When ScZr2Ru2 (Cmcm, no. 63) is calculated with DFT-r2SCAN, the modulus of elasticity in shear is 72.9 GPa, the elastic modulus is 187 GPa, the Poisson's coefficient ν is 0.28, the ρ_calc is 7.82 g cm⁻³, the B is 141 GPa and the universal anisotropy index A^U is 0.25.